At the r²SCAN level, CoSn8 in P-62m shows a plasma frequency of 4.94 eV, an RMS Fermi velocity of 6.50 ×10⁵ m/s, a resistivity–mean free path product (ρλ) of 14.1 ×10⁻¹⁶ Ω m², a minimum plasma frequency of 4.23 eV, an ωp,max of 6.12 eV and a resistivity × MFP along the best axis of 8.99 ×10⁻¹⁶ Ω m². According to r2SCAN+rVV10, ReAgLi2Cl8 in #10 has a principal component of the electric field gradient at the lithium site of 0.094 ×10²¹ V/m², an EFG asymmetry (Li) of 0.08, a magnitude of CQ(Li) of 0.091 MHz, a highest Li NQR frequency of 0.046 MHz, a principal component of the electric field gradient at the silver site of 2.15 ×10²¹ V/m² and an EFG asymmetry (Ag) of 0.07. At the r2SCAN+rVV10 level, K2C4O2S2·2H2O in #14 (remark: without LO-TO splitting) shows an ω_max(Γ) of 3665 cm^-1. According to r2SCAN+rVV10 with HSE06 band edges, a silicon antisite on the aluminum site (Si_Al) in dehydroxylated pyrophyllite (Al2Si4O11) in #2 (defect formation energy minimized over growth conditions) has an energy of formation for net charge +1 with the electron chemical potential at the VBM of -2.72 eV and an energy of formation for net charge -1 with the electron chemical potential at the VBM of 7.53 eV.